Computed values

CaMg11Zn (space group C2/m) by DFT-r2SCAN → energy above the convex hull 16 meV per atom, cohesion energy 1.76 eV/atom, DOS(EF) 0.36 per eV per atom, bare Sommerfeld coefficient 11.2 mJ/(mol K²), ρ 2.05 g/cc
non-crystalline Ga–Sn–In–O (15 at.% Ga, 12.4 at.% Sn, 10.1 at.% In and 62.5 at.% O) by r2SCAN+rVV10 (remark: a learned potential made the glass) → S_vib(300 K) 2.42 k_B per atom, ZPE 67.5 meV per atom
AlCoRuNi (space group Pmmm) by PBEsol+DMFT → electronic specific heat coefficient Cel/T 77.44 mJ/(mol K²)
Ru2ZnB2 (space group Cmmm) by DFT-r2SCAN → energy above the convex hull 93 meV per atom, cohesion energy 5.51 eV/atom, DOS(EF) 0.36 per eV per atom, bare Sommerfeld coefficient 4.20 mJ/(mol K²), ρ 9.16 g/cc
InTi3N2 (space group P63/mmc) by r2SCAN, quasi-harmonic to first order, at constant pressure, with the electrons' part, if any → CP (r²SCAN, T = 300 K) 124.2 J/(mol K)
δ′-niobium(III) nitride (NbN) (space group P63/mmc), at 10 GPa by DFT-PBEsol → wavenumber of the lowest-lying optical phonon at the Brillouin zone centre (negative if imaginary) 188.3 1/cm, linear CTE α_avg (300 K) 4.017 ppm/K, basal-plane linear expansion coefficient α⊥ at 300 K 5.346 ppm/K, CTE ∥ c at 300 K 1.357 ppm/K, mode-averaged Grüneisen parameter at T = 300 K 1.578, constant-pressure heat capacity at 300 K 36.12 J/(mol K); vs experiment: NbN (cubic, Fm-3m) at ambient pressure: linear thermal expansion coefficient = 10.1 10⁻⁶/K (293 to 1273 K); NbN (phase not stated) at ambient pressure: linear thermal expansion coefficient = 10.1 10⁻⁶/K (293 to 543 K), heat capacity = 38.99 J/(mol K) (298.15 K)
MnSc2S4 (space group C2/m) by DFT-r2SCAN → heat capacity at constant volume (50 K) 28.7 J/(mol K), heat capacity at constant volume (100 K) 86.1 J/(mol K), heat capacity at constant volume (200 K) 141.4 J/(mol K), heat capacity at constant volume (298 K) 158.2 J/(mol K), heat capacity at constant volume (600 K) 170.1 J/(mol K), heat capacity at constant volume (1000 K) 172.9 J/(mol K)
SrRhAs (space group I41md) by DFT-r2SCAN → energy above the convex hull 45 meV per atom, cohesion energy 4.32 eV/atom, DOS(EF) 0.56 per eV per atom, bare Sommerfeld coefficient 3.93 mJ/(mol K²), ρ 6.48 g/cc
Pd8GeP2 (space group C2/m) by DFT-r2SCAN → energy above the convex hull 41 meV per atom, cohesion energy 4.42 eV/atom, DOS(EF) 0.37 per eV per atom, bare Sommerfeld coefficient 9.5 mJ/(mol K²), ρ 10.17 g/cc
ZrTiVN3 (space group P3m1), -1.5% biaxial strain in the (11-20) plane by PBEsol+DMFT → electronic specific heat coefficient Cel/T 19.908 mJ/(mol K²)
LaFeCo (space group Imma) by PBEsol+DMFT → electronic specific heat coefficient Cel/T 73.71 mJ/(mol K²)
FeRuRh6 (space group P4/mmm) by DFT-r2SCAN → energy above the convex hull 18 meV per atom, cohesion energy 5.50 eV/atom, DOS(EF) 0.83 per eV per atom, bare Sommerfeld coefficient 15.68 mJ/(mol K²), ρ 11.84 g/cc